Computed values

| Crystal | Space group | Functional | Remark | Result |
|---|---|---|---|---|
| Ge₄Se₃S | Pmn2₁, No. 31 | DFT-HSE06 | - | net moment per formula unit 0.00 μB |
| ScFe | R3̄m, No. 166 | DFT-r2SCAN | - | magnetic moment 1.7 μB per formula unit |
| W₂Ni₃Si | R3̄m, No. 166 | DFT-PBE | - | total magnetic moment 0.00 μB per formula unit |
| troilite ferrous sulfide | - | DFT-r2SCAN | - | total spin moment per formula unit 0.00 μB |
| BaPd₂P₂ | P4/mmm, No. 123 | DFT-PBEsol | - | total spin moment 0.00 μB per formula unit |
| Ca₂RhIrO₆ | P2₁/c, No. 14 | DFT-r2SCAN | - | magnetic moment 2.0 μB per formula unit |
| La₄NiPt₅Mn₂Si₈ | Fmm2, No. 42 | DFT-r2SCAN | another spin order may be lower | total spin moment 6.92 μB per formula unit |
| LaPt₂BeSi | I4mm, No. 107 | DFT-r2SCAN | - | magnetic moment 0.00 μB/formula unit |